| crystal | symmetry | theory | result |
|---|---|---|---|
| TlPbI3 | Cmcm | r2SCAN+rVV10 | conventional cell volume (20 atoms) 812.4 Å³; volume per atom 40.62 Å³ |
| rhombohedral Hf2Te3 | R-3, No. 148 | r2SCAN+rVV10 | conventional cell volume (hexagonal axes) 827.1 Å³; number of atoms in the cell 30; volume per atom 27.57 Å³ |
| trigonal Zr4Ta3C5H4 | P-3m1, No. 164 | PBE | conventional cell volume 172.8 Å³; number of atoms in the cell 16; volume per atom 10.80 Å³ |
| trigonal NaLiGaGe | P-3m1, No. 164 | r2SCAN | conventional cell volume (Z = 2) 153.4 Å³ |
| Ca6La4Y2O15 | C2/m | r2SCAN | conventional cell volume (Z = 2) 819.7 Å³ |
| PbFeCO2 | P4/mmm | SevenNet-0 (machine-learned potential) | conventional cell volume 59.35 Å³; number of atoms in the cell 5; volume per atom 11.87 Å³ |
| tetragonal La6Zn4AlGa | I4/mmm, No. 139 | HSE06 | conventional cell volume 651.3 Å³; number of formula units Z 2 |
| monoclinic Ba2CoRuO6 | C2/m, No. 12 | r2SCAN | conventional cell volume (Z = 4) 532.0 Å³ |
| orthorhombic elemental iodine | - | r2SCAN | conventional cell volume 350.9 Å³; number of atoms in the cell 8 |
| hexagonal LaHSe | P63/mmc, No. 194 | r2SCANh | conventional cell volume (6 atoms) 118.6 Å³ |
| Mo6C5 | C2/m | PET-MAD-S 1.6 (machine-learned potential) | conventional cell volume (22 atoms) 251.0 Å³ |
| rhombohedral CaBiScTiO6 | R3, No. 146 | r2SCAN | conventional cell volume (hexagonal axes) 376.8 Å³; number of atoms in the cell 30; volume per atom 12.56 Å³ |
| orthorhombic Ba2CdHgTe4 | Pmn21, No. 31 | PBEsol | conventional cell volume 585.2 Å³; number of formula units Z 2 |
| AgPb2Se6 | I4/mcm | r2SCAN+rVV10 | conventional cell volume 898.6 Å³; number of atoms in the cell 36 |
| tetragonal Mg2MnH7 | P42nm, No. 102 | r2SCAN | conventional cell volume 145.6 Å³; number of formula units Z 2; volume per atom 7.280 Å³ |
| tetragonal CoAl2 | I4/mmm, No. 139 | PBE | conventional cell volume 77.33 Å³; number of atoms in the cell 6; volume per atom 12.89 Å³ |
| orthorhombic Zr6Rh5Cu | Immm, No. 71 | r2SCAN | conventional cell volume (24 atoms) 422.9 Å³ |
| triclinic Cu2InAlS3Se | P1, No. 1 | r2SCAN+D3(BJ)+SOC | conventional cell volume 161.5 Å³; number of formula units Z 1; volume per atom 20.18 Å³ |
| rhombohedral KLa12Sn2VO24 | R3, No. 146 | r2SCAN | conventional cell volume (hexagonal axes, 120 atoms) 2089 Å³ |
| trigonal LaAg3Sb2 | P-3m1, No. 164 | SevenNet-l3i5 (machine-learned potential) | conventional cell volume (Z = 1) 146.2 Å³ |
| orthorhombic GdRuO4 | Pca21, No. 29 | HSE06 | conventional cell volume (Z = 4) 315.6 Å³ |
| MgZnO2 | R-3m | PBEsol+U | conventional cell volume (hexagonal axes, 12 atoms) 110.7 Å³; volume per atom 9.224 Å³ |
| orthorhombic Ba6MgZn2In3 | Immm, No. 71 | r2SCAN | conventional cell volume (24 atoms) 900.9 Å³; volume per atom 37.54 Å³ |
| orthorhombic CaAs2 | Cmcm, No. 63 | r2SCAN | conventional cell volume 269.2 Å³; number of atoms in the cell 12 |
| trigonal GeInSb3Te7 | P3m1, No. 156 | LDA | conventional cell volume (12 atoms) 359.3 Å³ |
| orthorhombic YMg10Ag2 | Fmmm, No. 69 | r2SCAN | conventional cell volume (Z = 4) 1147 Å³; volume per atom 22.06 Å³ |
| rock-salt strontium monosulfide | Fm-3m, No. 225 | vdW-DF | conventional cell volume 231.8 Å³; number of atoms in the cell 8 |
| TiAuAl | F-43m | rSCAN | conventional cell volume 223.1 Å³; number of atoms in the cell 12 |
| trigonal AcUZrS6 | P-31c, No. 163 | r2SCAN+rVV10 | conventional cell volume 487.4 Å³; number of formula units Z 2 |
| rhombohedral ZrGeTe3 | R-3, No. 148 | r2SCAN+rVV10 | conventional cell volume (hexagonal axes) 909.3 Å³; number of atoms in the cell 30 |
| hexagonal carborundum | P-6m2, No. 187 | rev-vdW-DF2 | conventional cell volume (4 atoms) 55.20 Å³ |
| tetragonal Ti5Ir3 | P4/mmm, No. 123 | MACE-MPA-0 (machine-learned potential) | conventional cell volume 121.0 Å³; number of formula units Z 1; volume per atom 15.12 Å³ |